GW (G0W0 from HSE06) predicts that Ag2BiSbSe4 (No. 10) has a theoretical Eg of 0.33 eV.

OFR2 predicts that BaAuSi2Ge (No. 107) has an atomic volume of 21.0 A^3/atom.

HSE06 + spin-orbit coupling gives conduction electrons in InGeSe3 (No. 162) a Seebeck coefficient at 300 K and a carrier concentration of 1e+18 cm⁻³ of -247 uV/K, a Seebeck coefficient at 300 K and a carrier concentration of 1e+19 cm⁻³ of -89 uV/K and a Seebeck coefficient at 300 K and a carrier concentration of 1e+20 cm⁻³ of -23 uV/K.

HSE predicts that GdRhTe (No. 216) has a theoretical minimum direct band gap of 0.98 eV.

HSE gives a S substitutional on O (SO) in amorphous silicon-nitrogen-oxygen (40 at.% Si, 40 at.% N and 20 at.% O) (avg. over sites) (remark: this method missed its lab check in oxides; a learned potential made the glass; only 3 of 6 sites gave a value) a vertical defect level above Ev, charge state +2 to +1 of 2.22 eV, an E_CBM − ε_vert(+2→+1) of 2.30 eV, a vertical defect level above Ev, charge state +1 to 0 of 1.14 eV and an E_CBM − ε_vert(+1→0) of 3.71 eV.

r²SCAN+rVV10 gives C8H3NOS2 (No. 14) a convex hull distance ΔE_hull of 289 meV atom⁻¹, a cohesive energy of 5.48 eV/atom and a density of 1.70 g/cc.

r²SCAN gives Na4TiO4 (sodium orthotitanate) (No. 2) (600 K) a cubic-to-harmonic force ratio in percent at classical thermal displacements of 26, a 4ph percentage of the scattering rate of heat-carrying modes of 15 and a percent of lattice heat conduction due to interband phonon tunneling of 34.

band alignment in G0W0 (on r²SCAN's bands) predicts that a (001)-oriented surface of Al2Te2S (No. 59) has a G0W0 ionization potential of the most stable surface of 6.85 eV and a surface electron affinity from one-shot GW of 3.79 eV.

r²SCAN+rVV10 gives Cs2CaCe2Se6 (C2/m) an n-type DOS effective mass of 27 m₀, a Nc at 300 K of 3.6e+21 cm^-3, a splitting between the lowest and second-lowest conduction bands of 0.00 eV, a hole eff. mass of 2.5 m₀, an effective hole mass for density of states calculations of 4.9 m₀ and a hole effective density of states (Nv) at 300 K of 2.7e+20 cm^-3.

r²SCAN+rVV10 predicts that NaBaInSe3 (No. 63) has an electron effective mass along [100] of 0.19 m₀, a me* along c of 0.38 m₀ and an electron m* (∥ b) of 0.56 m₀.

GAM gives Ba4Cu8SnBiAs6 (No. 121) (lattice fixed to that of Ba4Ag8SnBiAs6) a density of states within about 0.4 eV of the Fermi energy of 0.373 states/eV per atom.

r²SCAN gives Ce3Hf2ZrP6 (No. 12) a density of states at the Fermi level with spin-orbit coupling of 0.74 per eV per atom.

r²SCAN gives Ti3Fe2Pd2As4 (No. 6) an E_f of -0.66 eV/atom.

CCSD(T) embedded in RPA+ gives B interstitial migration in tetragonal zirconium oxide (triply positive) (remark: With this defect the whole of the smaller supercell can distort from the tetragonal structure, and fall in r2SCAN by 0.2 eV; In earlier runs, with structures that HSE06 relaxed itself, its barrier was 1.13 eV, so r2SCAN's may not suit this or the later methods; this method missed its lab check) an Em in the (0 0 1) plane of 1.32 eV.

r²SCAN predicts that a random solid solution of GdGa0.5Al0.5O3 (No. 62) has a mean Al–O NN distance of 1.92 Å and a mean Ga–O NN distance of 1.98 Å.

r²SCAN predicts that LaSc2Si3 (No. 123) has a density of states within about 0.2 eV of the Fermi energy of 0.718 states/eV per atom, a polarization-averaged intraband plasma energy of 2.976 eV, a free-carrier plasma energy in the ab plane of 2.404 eV, a ħω_p,c of 3.876 eV, an orientationally averaged ρλ figure of merit of 17.94 10⁻¹⁶ Ω m² and a product of resistivity and electron mean free path in the ab plane of 26.55 10⁻¹⁶ Ω m².

r²SCAN predicts that LaNiGa11 (No. 12) has a 5d-projected local density of states at the Fermi level per eV per lanthanum atom of 0.43, a 4f-projected local density of states at the Fermi level per eV per lanthanum atom of 0.19, a 3d-projected local density of states at the Fermi level per eV per nickel atom of 0.41, a 4s-projected local density of states at the Fermi level per eV per gallium atom of 0.092 and a 4p-projected local density of states at the Fermi level per eV per gallium atom of 0.22.

HSE gives a (11-20)-oriented surface of IrF3 (iridium trifluoride) (No. 167) (9.9 Å thick) an E_vac − E_VBM of 7.82 eV.

r²SCAN+U gives DyMnO3 (dysprosium manganite) (No. 62) a Dy root mean square displacement (1D RMSD) at 0 K of 0.031 Å, a Mn root mean square displacement (1D RMSD) at 0 K of 0.037 Å and an O root mean square displacement (1D RMSD) at 0 K of 0.054 Å.

r²SCAN gives Sc2NiPtGa4 (Amm2) an imaginary part of the interband dielectric function at 3 eV of 13 and an imaginary part of the interband dielectric function at 5 eV of 9.5.

r²SCAN gives CeGdCu2O2Se2 (No. 99) a main component Vzz of the EFG tensor at Gd of 15.6 ×10²¹ V/m², an asymmetry parameter of the electric field gradient at Gd of 0.06, a modulus of the gadolinium nuclear quadrupole coupling e²Qq/h of 478 MHz, a highest NQR transition frequency for Gd of 239 MHz, a main component Vzz of the EFG tensor at Cu of 0.49 ×10²¹ V/m² and an asymmetry parameter of the electric field gradient at Cu of 0.09.

r²SCAN predicts that Sr3AuGa (No. 12) has a μ_0M_s of 0.021 T and a spin polarization of the density of states at the Fermi level of 11 %.

Meep, on r²SCAN predicts that ZrCrAs2 (No. 164) has a WGP extinction ratio at 365 nm of 25.6 dB and a transmittance of the wire-grid polariser at a wavelength of 365 nm of 66 %.

r²SCAN gives Y2NiRh3 (P63/mmc) a local magnetic moment on Y of -0.05 μB, a local magnetic moment on Ni of 0.55 μB and a local magnetic moment on Rh of 0.19 μB.